Simulation summary

Formula & Space group & System & Functional & Result \\
\hline
YRhSb & F-43m & (110) surface, 4.6 Å film & PBEsol+DMFT & coefficient of the T-linear term in the electronic heat capacity 4.731 mJ/(mol K²) \\
MnP-type vanadium monosulfide (VS) & - & +2.25% shear strain between [001] and [100] & PBEsol+DMFT & coefficient of the T-linear term in the electronic heat capacity 6.806 mJ/(mol K²) \\
hexagonal Ce2NBr & #194 & - & r2SCAN & E above hull 3 meV atom⁻¹; E_coh 5.16 eV per atom; N(EF) 0.35 per eV per atom; bare electronic specific heat coefficient γ 3.32 mJ/(mol K²); D_calc 7.03 g cm⁻³ \\
orthorhombic YRuIr & #74 & -1.5% biaxial strain in the (001) plane & PBEsol+DMFT & coefficient of the T-linear term in the electronic heat capacity 8.694 mJ/(mol K²) \\
ScTi2AlC & P4/mmm & - & r2SCAN & E above hull 39 meV atom⁻¹; E_coh 5.56 eV per atom; N(EF) 0.55 per eV per atom; bare electronic specific heat coefficient γ 6.45 mJ/(mol K²); D_calc 3.82 g cm⁻³ \\
orthorhombic Ba2YGeTe5 & #36 & - & r2SCAN+rVV10 & E above hull 28 meV atom⁻¹; E_coh 4.26 eV per atom; N(EF) 0.07 per eV per atom; bare electronic specific heat coefficient γ 1.35 mJ/(mol K²); D_calc 5.55 g cm⁻³; formation energy with SOC -1.433 eV per atom \\
orthorhombic NbVW & #74 & - & r2SCAN & E above hull 13 meV atom⁻¹; E_coh 6.43 eV per atom; N(EF) 0.45 per eV per atom; bare electronic specific heat coefficient γ 3.18 mJ/(mol K²); D_calc 11.16 g cm⁻³; formation energy with SOC -0.060 eV per atom \\
tetragonal sodium thiophosphate (Na3PS4) & #114 & - & r2SCAN & heat capacity at 50 K and constant volume 53.6 J/(mol K); heat capacity at 100 K and constant volume 111.2 J/(mol K); heat capacity at 200 K and constant volume 159.2 J/(mol K); heat capacity at 298 K and constant volume 177.6 J/(mol K); heat capacity at 600 K and constant volume 193.6 J/(mol K); heat capacity at 1000 K and constant volume 197.6 J/(mol K) \\